Simulation summary

LaCuAuSi2 [I-4m2] | r²SCAN | mean atomic volume: 18.3 A^3/atom